Calculated properties

P63mc BeO(11-20) on Im-3m Fe(100)
functional: r²SCAN+rVV10
remark: an idealized interface; this method failed its lab check
inverse areal capacitance of the interface with ions held fixed: -0.1 m²/F
ΔEOT in the optical (ion-clamped) limit: 0.0 Å